Calculated properties

We ran r²SCAN with HSE06 band edges on an arsenic monovacancy (VAs) in AsGaSZn in R3m (remark: further charges may be stable) and found that its no. of unpaired e⁻ (charge +1) is 0.00, its no. of unpaired e⁻ (charge 0) is 1, its no. of unpaired e⁻ (charge -1) is 0.00, its no. of unpaired e⁻ (charge -2) is 1 and its no. of unpaired e⁻ (charge -3) is 0.00.
When Se on Cl's site in C13H11ClCuN3 in Cmc21 is calculated with r²SCAN+rVV10 with HSE06 band edges (remark: further charges may be stable), the no. of unpaired e⁻ (charge 0) is 1 and the no. of unpaired e⁻ (charge -1) is 0.00.
We ran r²SCAN+rVV10 with HSE06 band edges on cobalt substituting for molybdenum (CoMo) in 2H-molybdenum ditelluride and found that its no. of unpaired e⁻ (charge +1) is 0.00, its no. of unpaired e⁻ (charge 0) is 1, its no. of unpaired e⁻ (charge -1) is 2 and its no. of unpaired e⁻ (charge -2) is 1.
When F on O's site in SrAu2O4 in I41/a is calculated with r²SCAN with HSE06 band edges (remark: further charges may be stable), the no. of unpaired e⁻ (charge +1) is 0.00, the no. of unpaired e⁻ (charge 0) is 1 and the no. of unpaired e⁻ (charge -1) is 0.00.
We ran r²SCAN with HSE06 band edges on oxygen substituting for arsenic (OAs) in As5Co5Ta4 in I-4 (2c (0, 0.5, 0.25)) and found that its no. of unpaired e⁻ (charge +1) is 0.00, its no. of unpaired e⁻ (charge 0) is 1, its no. of unpaired e⁻ (charge -1) is 0.00 and its no. of unpaired e⁻ (charge -2) is 1.
When nitrogen substituting for oxygen (NO) in In2O5Sn in Cmcm (4c (0, 0.75, 0.25)) is calculated with r²SCAN with HSE06 band edges, the no. of unpaired e⁻ (charge +1) is 2, the no. of unpaired e⁻ (charge 0) is 1 and the no. of unpaired e⁻ (charge -1) is 0.00.
When an oxygen self-interstitial (O_i) in CoO6Sr2Ta in Fm-3m is calculated with r²SCAN with HSE06 band edges (remark: further charges may be stable), the no. of unpaired e⁻ (charge 0) is 0.00, the no. of unpaired e⁻ (charge -1) is 1 and the no. of unpaired e⁻ (charge -2) is 0.00.
We ran r²SCAN with HSE06 band edges on a strontium self-interstitial (Sr_i) in B2S4Sr in P2_1/c (remark: further charges may be stable) and found that its no. of unpaired e⁻ (charge +2) is 0.00, its no. of unpaired e⁻ (charge +1) is 1 and its no. of unpaired e⁻ (charge 0) is 2.
We ran r²SCAN+rVV10 with HSE06 band edges on a tellurium monovacancy (VTe) in Au3NbTe4 in P-43m and found that its no. of unpaired e⁻ (charge 0) is 0.00, its no. of unpaired e⁻ (charge -1) is 1 and its no. of unpaired e⁻ (charge -2) is 0.00.
We ran r²SCAN with HSE06 band edges on Si on N's site in Sr2(CN2)Cl2 in C2/m (remark: further charges may be stable) and found that its no. of unpaired e⁻ (charge +3) is 0.00, its no. of unpaired e⁻ (charge 0) is 1 and its no. of unpaired e⁻ (charge -1) is 0.00.
When a magnesium self-interstitial (Mg_i) in Mg4Se5Zn in R3m is calculated with r²SCAN+rVV10 with HSE06 band edges (remark: further charges may be stable), the no. of unpaired e⁻ (charge +2) is 0.00 and the no. of unpaired e⁻ (charge +1) is 1.
We ran r²SCAN+rVV10 with HSE06 band edges on a potassium monovacancy (VK) in Al2As3K3 in P2_1/m (2e (0.36, 0.25, 0.93)) (remark: further charges may be stable) and found that its no. of unpaired e⁻ (charge 0) is 1 and its no. of unpaired e⁻ (charge -1) is 0.00.